DFT results

Ti2Mn3Ge (P63/mmc); DFT-r2SCAN (remark: the magnetic order is undecided); total magnetic moment: 1.05 μB per formula unit
LiAs3O4Cl2 (Pc); r2SCAN+rVV10; total spin moment: 0.00 μB per formula unit
CdLi2Te2 (R3m); r2SCAN+rVV10; total spin moment: 0.00 μB per formula unit
NiCo5Ir (I4mm); DFT-PBEsol (remark: another spin order may be lower); magnetic moment: 8.53 μB/formula unit
RhRuMnSi (F-43m); DFT-r2SCAN; net magnetic moment: 0.00 μB/formula unit
AlZr3 (Pm-3m); revPBE; total spin moment per formula unit: 0.00 μB
Tc3V (Fm-3m); DFT-r2SCAN; total magnetic moment: 0.67 μB per formula unit
CsHg4 (I4/mmm); r2SCAN+rVV10; magnetic moment per formula unit: 0.00 μB
D019 Fe3Sn (P63/mmc); DFT-r2SCAN; total spin moment per formula unit: 7.98 μB
Be7CdMg8Te16 (I-4); HSEsol; magnetic moment per formula unit: 0.00 μB
Ba3TeO6 (barium orthotellurate) (R-3); r2SCAN+rVV10; net moment per formula unit: 0.00 μB
OsHfSi (F-43m); DFT (LDA); total magnetic moment per formula unit: 0.00 μ_B
VRu4Ge3 (I4/mmm); PBEsol+SOC (remark: other calculations of this phase find no net moment); total spin moment: 0.78 μB/formula unit
MnFeCo3NiPd2 (C2/m); DFT-r2SCAN (remark: another spin order may be lower); net magnetic moment: 13.95 μB per formula unit
Al3Fe4Si (P4/mmm); DFT-PBEsol (remark: other calculations of this phase find no net moment); magnetic moment: 1.75 μB per formula unit
Fe2TlSe2 (Cmcm); DFT-r2SCAN; total magnetic moment: 0.00 μB/formula unit
ZnBeSe2 (Pna21); DFT-HSE06; magnetic moment per formula unit: 0.00 μB
Sn2Ga6Co (P-62m); DFT-r2SCAN; net moment: 0.00 μB/formula unit
PbCdPo2 (P-421m); r2SCAN+rVV10; magnetic moment per formula unit: 0.00 μB
AlY5Te4 (I4/m); r2SCAN+rVV10; M_tot: 0.00 μB per formula unit
Nb6Li5CsO12 (P-3); DFT-r2SCAN; total magnetic moment per formula unit: 0.00 μ_B
KCa4Hg2GaC16 (P-3m1); r2SCAN+rVV10; net moment per formula unit: 0.00 μB
InCoAu2 (P3m1); DFT-PBE (remark: another spin order may be lower); net moment per formula unit: 1.56 μB
FeSc2B6 (Pbam); DFT-r2SCAN; net magnetic moment: 0.00 μB per formula unit